Computed values

crystal & space group & method & result \\
\hline
monoclinic Mg₄Pt₂Ga₃ & C2/m & DFT (r2SCAN) & average QTAIM charge of Mg 1.56 e; average QTAIM charge of Pt -2.41 e; average QTAIM charge of Ga -0.47 e \\
orthorhombic CaYCuSi₃ & Fmmm & DFT (r2SCAN) & average QTAIM charge of Ca 1.38 e; average QTAIM charge of Y 1.67 e; average QTAIM charge of Cu -0.68 e; average QTAIM charge of Si -0.79 e \\
orthorhombic InTa₄Te₆Se₂ & Imm2 & r2SCAN+rVV10 & average QTAIM charge of In 0.76 e; average QTAIM charge of Ta 1.28 e; average QTAIM charge of Te -0.68 e; average QTAIM charge of Se -0.89 e \\
tetragonal Zr₄PdSi & P4/mcc & DFT (r2SCAN) & average QTAIM charge of Zr 0.82 e; average QTAIM charge of Pd -1.56 e; average QTAIM charge of Si -1.73 e \\
triclinic Ti₅Mo & P1̄ & DFT (r2SCAN) & average QTAIM charge of Ti 0.33 e; average QTAIM charge of Mo -1.67 e \\
orthorhombic SrVOF₅ & Pbcm & DFT (r2SCAN) & average QTAIM charge of Sr 1.77 e; average QTAIM charge of V 2.47 e; average QTAIM charge of O -0.67 e; average QTAIM charge of F -0.71 e \\
monoclinic C₆H₄Br₂O₂S & Cc & r2SCAN+rVV10 & average QTAIM charge of C 0.27 e; average QTAIM charge of H 0.07 e; average QTAIM charge of O -1.14 e; average QTAIM charge of S 0.37 e; average QTAIM charge of Br 0.00 e \\
orthorhombic Mg₁₄HfNb & Amm2 & DFT (r2SCAN) & average QTAIM charge of Hf -3.57 e; average QTAIM charge of Nb -4.57 e \\
hexagonal BaCdOTe & P6₃mc & r2SCAN+rVV10 & average QTAIM charge of Ba 1.51 e; average QTAIM charge of Cd 0.71 e; average QTAIM charge of O -1.35 e; average QTAIM charge of Te -0.86 e \\
orthorhombic Ca₆RuN₅ & Cmcm & DFT (r2SCAN) & average QTAIM charge of Ca 1.42 e; average QTAIM charge of Ru 0.39 e; average QTAIM charge of N -1.78 e \\
tetragonal Hf₂IrGa₂ & P4/mnc & DFT (r2SCAN) & average QTAIM charge of Hf 1.54 e; average QTAIM charge of Ir -1.59 e; average QTAIM charge of Ga -0.75 e \\
CaMgAuAl & Amm2 & DFT (r2SCAN) & average QTAIM charge of Ca 1.36 e; average QTAIM charge of Mg 1.33 e; average QTAIM charge of Au -3.15 e; average QTAIM charge of Al 0.47 e \\